{"compound": "garnet-type Na₃Li₃Fe₂F₁₂", "method": "r2SCAN+U", "mean Fe spin magnetic moment including the spin polarization it induces [μB]": 5}
{"compound": "μ-Nb₆Fe₇", "space_group": "No. 166", "method": "r²SCAN", "plasma energy ħω_p [eV]": 2.35, "√⟨v_F²⟩ [×10⁵ m/s]": 1.96, "λ × ρ0 [×10⁻¹⁶ Ω m²]": 19.0, "lowest Drude plasma frequency [eV]": 1.48, "maximum Drude plasma frequency [eV]": 2.68, "resistivity × MFP along the best axis [×10⁻¹⁶ Ω m²]": 14.8}
{"compound": "Ba₃HfF₁₀", "space_group": "No. 63", "system": "hole carriers", "method": "r2SCAN with spin–orbit coupling", "remark": "The holes are so heavy that they may hop rather than move in bands, which the calculation assumes", "Seebeck coefficient (1e+18 cm⁻³ doping, 900 K) [μV K⁻¹]": 871, "Seebeck coefficient (1e+19 cm⁻³ doping, 900 K) [μV K⁻¹]": 673, "Seebeck coefficient (1e+20 cm⁻³ doping, 900 K) [μV K⁻¹]": 474, "Seebeck coefficient (1e+21 cm⁻³ doping, 900 K) [μV K⁻¹]": 276}
{"compound": "Sc₂Pt₆Ga₁₅", "space_group": "No. 63", "system": "element: Sc", "method": "a learned potential, harmonic, on a structure that the potential relaxed and DFT didn't", "lowest Γ-point optical phonon frequency from a machine-learned potential (negative if imaginary) [cm⁻¹]": 40, "MLIP highest zone-center phonon frequency without the non-analytical correction [cm⁻¹]": 266, "MLIP-predicted frequency of the softest cell-doubling mode (negative for an unstable mode) [cm⁻¹]": 23, "largest imaginary phonon frequency from a machine-learning potential (given as negative, 0 if none) [cm⁻¹]": 0, "highest phonon wavenumber calculated with a machine-learning force field [cm⁻¹]": 266, "⟨ωph⟩ (ML potential) [cm⁻¹]": 151}
{"compound": "Fm-3m TiN(100) on I41/a SrAu2O4(101)", "method": "r2SCAN+rVV10", "d_min (film–substrate) [Å]": 1.66, "interface dipole barrier [eV]": -1.56}
{"compound": "barium tetraphosphate", "space_group": "No. 2", "system": "at 300 K", "method": "r²SCAN", "lattice thermal conductivity of a polycrystal with 100 nm grains [W/m-K]": 0.68, "isochoric heat capacity per unit volume [MJ/(m³ K)]": 1.84}
{"compound": "Fr₂RbLaF₆", "space_group": "No. 225", "method": "r2SCAN shifted to the HSE06 gap", "direct-transition absorption onset at α = 10 × 10⁴ cm⁻¹ [eV]": 8.98, "linear absorption coefficient (direct transitions, 589 nm) [per μm]": 0.00, "ideal solar cell efficiency for a 0.5 μm thick absorber with direct absorption only [%]": 0.0}
{"compound": "FrHgPo", "space_group": "Immm", "method": "r2SCAN+rVV10", "average Fr Bader charge [e]": 0.75, "average Hg Bader charge [e]": -0.10, "average Po Bader charge [e]": -0.65}